When Cl1 Cu1 Se1 Te1 [P2_1/c, No. 14] is calculated with r²SCAN+rVV10, the magnetic moment per formula unit is 0.00 μB.